Computed values

SnO2 (Pbcn) by r2SCAN → specific heat at 300 K 0.370 J/(g K)
defect spinel Ti3Zn2O8 by r2SCAN → specific heat at 300 K 0.607 J/(g K)
theta-tantalum nitride (P-6m2, no. 187) by r2SCAN → specific heat at 300 K 0.192 J/(g K)